First-principles data

Q: What does OFR2 give for In2Ga2NP2As in Pmm2?
A: The unit-cell volume is 164.2 Å³, the number of formula units Z is 1 and the volume per atom is 20.52 Å³.

Task: estimate the DFT-r2SCAN result for Ti₂WAl₅ in P4/mmm.
Answer: unit-cell volume 124.0 Å³, number of formula units Z 1 and volume per atom 15.50 Å³

Task: estimate the DFT-PBE result for CoFe in P6̄m2 (remark: doubtful: a missing or small moment may come from starting with too little spin, or none).
Answer: unit-cell volume (Z = 1) 20.44 Å³

Q: What does r²SCAN+D3(BJ) give for Sr₃GeO in Imma?
A: The unit-cell volume is 505.9 Å³ and the number of atoms in the cell is 20.